r²SCAN+rVV10 gives Rb2Ce2ScS6 (C2/m) a Fermi-level DOS projected onto Ce 5d orbitals (per eV per Ce atom) of 0.008, a Fermi-level DOS projected onto Ce 4f orbitals (per eV per Ce atom) of 5.09, a Fermi-level DOS projected onto Sc 3d orbitals (per eV per Sc atom) of 0.009 and a Fermi-level DOS projected onto S 3p orbitals (per eV per S atom) of 0.005.

r²SCAN predicts that TiAuSi (Pnma, orthorhombic) has a Fermi-level DOS projected onto Ti 3d orbitals (per eV per Ti atom) of 1.43, a Fermi-level DOS projected onto Au 5d orbitals (per eV per Au atom) of 0.12 and a Fermi-level DOS projected onto Si 3p orbitals (per eV per Si atom) of 0.11.

r²SCAN gives RhPt6Au (C2/m) a Fermi-level DOS projected onto Rh 4d orbitals (per eV per Rh atom) of 1.44, a Fermi-level DOS projected onto Pt 5d orbitals (per eV per Pt atom) of 1.17 and a Fermi-level DOS projected onto Au 5d orbitals (per eV per Au atom) of 0.31.

r²SCAN+rVV10 gives BaInBi3 (Pmn2_1, orthorhombic) a Fermi-level DOS projected onto Ba 5d orbitals (per eV per Ba atom) of 0.35, a Fermi-level DOS projected onto In 5s orbitals (per eV per In atom) of 0.13, a Fermi-level DOS projected onto In 5p orbitals (per eV per In atom) of 0.25, a Fermi-level DOS projected onto Bi 6s orbitals (per eV per Bi atom) of 0.046 and a Fermi-level DOS projected onto Bi 6p orbitals (per eV per Bi atom) of 0.46.

r²SCAN predicts that CrPt9Ga2 (P4/mmm, tetragonal) has a Fermi-level DOS projected onto Cr 3d orbitals (per eV per Cr atom) of 2.56, a Fermi-level DOS projected onto Pt 5d orbitals (per eV per Pt atom) of 0.92, a Fermi-level DOS projected onto Ga 4s orbitals (per eV per Ga atom) of 0.052 and a Fermi-level DOS projected onto Ga 4p orbitals (per eV per Ga atom) of 0.096.

r²SCAN gives Hf3CoGe3 (C2/m, monoclinic) a Fermi-level DOS projected onto Hf 5d orbitals (per eV per Hf atom) of 0.51, a Fermi-level DOS projected onto Co 3d orbitals (per eV per Co atom) of 0.75, a Fermi-level DOS projected onto Ge 4s orbitals (per eV per Ge atom) of 0.009 and a Fermi-level DOS projected onto Ge 4p orbitals (per eV per Ge atom) of 0.11.

r²SCAN predicts that Co8Pt3 (C2/m, monoclinic) has a Fermi-level DOS projected onto Co 3d orbitals (per eV per Co atom) of 0.86 and a Fermi-level DOS projected onto Pt 5d orbitals (per eV per Pt atom) of 0.30.

r²SCAN predicts that Heusler Ni2ZrGa (Fm-3m, cubic) has a Fermi-level DOS projected onto Ni 3d orbitals (per eV per Ni atom) of 0.86, a Fermi-level DOS projected onto Zr 4d orbitals (per eV per Zr atom) of 0.85, a Fermi-level DOS projected onto Ga 4s orbitals (per eV per Ga atom) of 0.026 and a Fermi-level DOS projected onto Ga 4p orbitals (per eV per Ga atom) of 0.41.

r²SCAN predicts that V (vanadium) (Pmma, orthorhombic) has a Fermi-level DOS projected onto V 3d orbitals (per eV per V atom) of 1.07.

r²SCAN predicts that Mo5Mn5Si6 (Amm2) has a Fermi-level DOS projected onto Mo 4d orbitals (per eV per Mo atom) of 0.82, a Fermi-level DOS projected onto Mn 3d orbitals (per eV per Mn atom) of 0.60 and a Fermi-level DOS projected onto Si 3p orbitals (per eV per Si atom) of 0.11.

r²SCAN predicts that Rh2Ge3 (C2/m, monoclinic) has a Fermi-level DOS projected onto Rh 4d orbitals (per eV per Rh atom) of 0.36, a Fermi-level DOS projected onto Ge 4s orbitals (per eV per Ge atom) of 0.035 and a Fermi-level DOS projected onto Ge 4p orbitals (per eV per Ge atom) of 0.27.

r²SCAN gives Sr2PtInO6 (P2_1/c, monoclinic) a Fermi-level DOS projected onto Sr 4d orbitals (per eV per Sr atom) of 0.070, a Fermi-level DOS projected onto Pt 5d orbitals (per eV per Pt atom) of 1.78, a Fermi-level DOS projected onto In 5s orbitals (per eV per In atom) of 0.025, a Fermi-level DOS projected onto In 5p orbitals (per eV per In atom) of 0.027 and a Fermi-level DOS projected onto O 2p orbitals (per eV per O atom) of 0.49.

r²SCAN predicts that CrRhAs2 (Pmc2_1, orthorhombic) has a Fermi-level DOS projected onto Cr 3d orbitals (per eV per Cr atom) of 0.53, a Fermi-level DOS projected onto Rh 4d orbitals (per eV per Rh atom) of 0.45, a Fermi-level DOS projected onto As 4s orbitals (per eV per As atom) of 0.038 and a Fermi-level DOS projected onto As 4p orbitals (per eV per As atom) of 0.20.

r²SCAN predicts that La2Mg4CuAg (Amm2, orthorhombic) has a Fermi-level DOS projected onto La 5d orbitals (per eV per La atom) of 1.25, a Fermi-level DOS projected onto La 4f orbitals (per eV per La atom) of 0.10, a Fermi-level DOS projected onto Cu 3d orbitals (per eV per Cu atom) of 0.048 and a Fermi-level DOS projected onto Ag 4d orbitals (per eV per Ag atom) of 0.028.

r²SCAN gives CuPdSnS4 (Imma, orthorhombic) a Fermi-level DOS projected onto Cu 3d orbitals (per eV per Cu atom) of 0.11, a Fermi-level DOS projected onto Pd 4d orbitals (per eV per Pd atom) of 0.58, a Fermi-level DOS projected onto Sn 5s orbitals (per eV per Sn atom) of 0.012, a Fermi-level DOS projected onto Sn 5p orbitals (per eV per Sn atom) of 0.028 and a Fermi-level DOS projected onto S 3p orbitals (per eV per S atom) of 0.24.

r²SCAN predicts that one-dimensional long-period superstructure PdCu3 (P4/mmm, tetragonal) has a Fermi-level DOS projected onto Pd 4d orbitals (per eV per Pd atom) of 0.14 and a Fermi-level DOS projected onto Cu 3d orbitals (per eV per Cu atom) of 0.10.

r²SCAN gives Sc6RuAl (I4/mmm, tetragonal) a Fermi-level DOS projected onto Sc 3d orbitals (per eV per Sc atom) of 0.48, a Fermi-level DOS projected onto Ru 4d orbitals (per eV per Ru atom) of 0.29 and a Fermi-level DOS projected onto Al 3p orbitals (per eV per Al atom) of 0.14.

r²SCAN gives HT-YbPdSb a Fermi-level DOS projected onto Yb 5d orbitals (per eV per Yb atom) of 0.29, a Fermi-level DOS projected onto Yb 4f orbitals (per eV per Yb atom) of 1.70, a Fermi-level DOS projected onto Pd 4d orbitals (per eV per Pd atom) of 0.26, a Fermi-level DOS projected onto Sb 5s orbitals (per eV per Sb atom) of 0.021 and a Fermi-level DOS projected onto Sb 5p orbitals (per eV per Sb atom) of 0.40.

r²SCAN+rVV10 predicts that MgIn12Bi7 (R-3, rhombohedral) has a Fermi-level DOS projected onto In 5s orbitals (per eV per In atom) of 0.13, a Fermi-level DOS projected onto In 5p orbitals (per eV per In atom) of 0.22, a Fermi-level DOS projected onto Bi 6s orbitals (per eV per Bi atom) of 0.028 and a Fermi-level DOS projected onto Bi 6p orbitals (per eV per Bi atom) of 0.53.

r²SCAN predicts that Ca2Au3InGe4 (P-4m2, tetragonal) has a Fermi-level DOS projected onto Ca 3d orbitals (per eV per Ca atom) of 0.14, a Fermi-level DOS projected onto Au 5d orbitals (per eV per Au atom) of 0.094, a Fermi-level DOS projected onto In 5s orbitals (per eV per In atom) of 0.029, a Fermi-level DOS projected onto In 5p orbitals (per eV per In atom) of 0.063, a Fermi-level DOS projected onto Ge 4s orbitals (per eV per Ge atom) of 0.052 and a Fermi-level DOS projected onto Ge 4p orbitals (per eV per Ge atom) of 0.31.

r²SCAN predicts that CePtSn (Pnma, orthorhombic) has a Fermi-level DOS projected onto Ce 5d orbitals (per eV per Ce atom) of 0.58, a Fermi-level DOS projected onto Ce 4f orbitals (per eV per Ce atom) of 0.88, a Fermi-level DOS projected onto Pt 5d orbitals (per eV per Pt atom) of 0.21, a Fermi-level DOS projected onto Sn 5s orbitals (per eV per Sn atom) of 0.025 and a Fermi-level DOS projected onto Sn 5p orbitals (per eV per Sn atom) of 0.51.

r²SCAN gives Mg8In2Sb (C2/m, monoclinic) a Fermi-level DOS projected onto In 5s orbitals (per eV per In atom) of 0.10, a Fermi-level DOS projected onto In 5p orbitals (per eV per In atom) of 0.48, a Fermi-level DOS projected onto Sb 5s orbitals (per eV per Sb atom) of 0.037 and a Fermi-level DOS projected onto Sb 5p orbitals (per eV per Sb atom) of 0.37.

r²SCAN predicts that Ti3PtBe8 (R3m, rhombohedral) has a Fermi-level DOS projected onto Ti 3d orbitals (per eV per Ti atom) of 0.76 and a Fermi-level DOS projected onto Pt 5d orbitals (per eV per Pt atom) of 0.15.

r²SCAN predicts that ErAl3 (erbium trialuminide) (R-3m, rhombohedral) has a Fermi-level DOS projected onto Er 5d orbitals (per eV per Er atom) of 0.40 and a Fermi-level DOS projected onto Al 3p orbitals (per eV per Al atom) of 0.18.

r²SCAN gives Cu2HgMnS4 (I-42m, tetragonal) a Fermi-level DOS projected onto Cu 3d orbitals (per eV per Cu atom) of 0.43, a Fermi-level DOS projected onto Hg 5d orbitals (per eV per Hg atom) of 0.029, a Fermi-level DOS projected onto Mn 3d orbitals (per eV per Mn atom) of 0.32 and a Fermi-level DOS projected onto S 3p orbitals (per eV per S atom) of 0.36.

r²SCAN+rVV10 gives TiTaF (Cm, monoclinic) a Fermi-level DOS projected onto Ti 3d orbitals (per eV per Ti atom) of 1.15, a Fermi-level DOS projected onto Ta 5d orbitals (per eV per Ta atom) of 0.86 and a Fermi-level DOS projected onto F 2p orbitals (per eV per F atom) of 0.031.

r²SCAN predicts that Ag8Zn3Al2 (C2/m) has a Fermi-level DOS projected onto Ag 4d orbitals (per eV per Ag atom) of 0.040, a Fermi-level DOS projected onto Zn 3d orbitals (per eV per Zn atom) of 0.006 and a Fermi-level DOS projected onto Al 3p orbitals (per eV per Al atom) of 0.52.

r²SCAN predicts that Ag2Mg2F7 (Fd-3m) has a Fermi-level DOS projected onto Ag 4d orbitals (per eV per Ag atom) of 0.85 and a Fermi-level DOS projected onto F 2p orbitals (per eV per F atom) of 0.099.

r²SCAN gives Nb2NiGe2 (C2/m, monoclinic) a Fermi-level DOS projected onto Nb 4d orbitals (per eV per Nb atom) of 0.37, a Fermi-level DOS projected onto Ni 3d orbitals (per eV per Ni atom) of 0.18, a Fermi-level DOS projected onto Ge 4s orbitals (per eV per Ge atom) of 0.004 and a Fermi-level DOS projected onto Ge 4p orbitals (per eV per Ge atom) of 0.043.

r²SCAN predicts that ScMgAu2 (Fm-3m, cubic) has a Fermi-level DOS projected onto Sc 3d orbitals (per eV per Sc atom) of 0.94 and a Fermi-level DOS projected onto Au 5d orbitals (per eV per Au atom) of 0.075.

r²SCAN predicts that VFe4 (I4/m, tetragonal) has a Fermi-level DOS projected onto V 3d orbitals (per eV per V atom) of 0.52 and a Fermi-level DOS projected onto Fe 3d orbitals (per eV per Fe atom) of 0.28.

r²SCAN gives Pd8CuIn2 (C2/m, monoclinic) a Fermi-level DOS projected onto Pd 4d orbitals (per eV per Pd atom) of 0.36, a Fermi-level DOS projected onto Cu 3d orbitals (per eV per Cu atom) of 0.14, a Fermi-level DOS projected onto In 5s orbitals (per eV per In atom) of 0.059 and a Fermi-level DOS projected onto In 5p orbitals (per eV per In atom) of 0.30.